Simulation summary

When Ba$_{3}$FeTa$_{2}$O$_{9}$ [C2/m, no. 12] is calculated with r²SCAN+U, the V$_{zz}$ at the Fe nucleus is 18.9 ×10²¹ V/m², the Fe-site field-gradient asymmetry parameter is 0.11, the V$_{zz}$ at the Ta nucleus is 3.29 ×10²¹ V/m², the Ta-site field-gradient asymmetry parameter is 0.01, the size of the Ta NMR quadrupolar coupling C$_{Q}$ is 252 MHz and the Ta NQR frequency ν$_{NQR}$ (highest line) is 54.0 MHz. We ran DFT (LDA) on Pb [Fm-3m] and found that its elastic modulus C$_{33}$ is 61.1 GPa, its elastic modulus C$_{44}$ is 20.8 GPa and its elastic modulus C$_{66}$ is 20.8 GPa. When it is measured, the C44 is 14.4 GPa (fcc, single crystal, 298 K). We ran DFT (r2SCAN) on Ba4PtAg [P4/mmm] and found that its daylight transmission at 10 nm thickness is 76 %, its spectral width of the hyperbolic regime is 0.00 eV and its mean ε2 over 800–2500 nm (interband only, no Drude term) is 26. When MgZr$_{3}$As [Pm$\bar{3}$m, no. 221] is calculated with MS2, the D(E) averaged from about 0.2 eV below to about 0.2 eV above E$_{F}$ is 0.723 states/eV per atom. We ran DFT-PBEsol on Li$_{2}$SiS$_{3}$ [Cc, no. 9] and found that its heat of formation is -1.07 eV/atom. We ran r²SCAN+rVV10 on a (110)-oriented ThSb surface [Fm$\bar{3}$m, no. 225] (outermost layer half a layer of ThSb, subsurface ThSb) and found that its E$_{vac}$ − E$_{F}$ is 3.48 eV. We ran HSE06 + SOC on C [R$\bar{3}$m, no. 166] and found that its Seebeck coefficient along a at zero doping and T = 300 K is -5 μV/K, its Seebeck coefficient along a at zero doping and T = 600 K is -4 μV/K, its Seebeck coefficient along a at zero doping and T = 900 K is -3 μV/K, its intrinsic Seebeck coefficient along the c axis at 300 K is 7 μV/K, its intrinsic Seebeck coefficient along the c axis at 600 K is 15 μV/K and its intrinsic Seebeck coefficient along the c axis at 900 K is 22 μV/K. We ran DFT (r2SCAN) on Y$_{2}$Pt$_{2}$In$_{3}$ [C2/m, no. 12] and found that its spectral width of the hyperbolic regime is 0.00 eV and its mean ε2 over 800–2500 nm (interband only, no Drude term) is 37.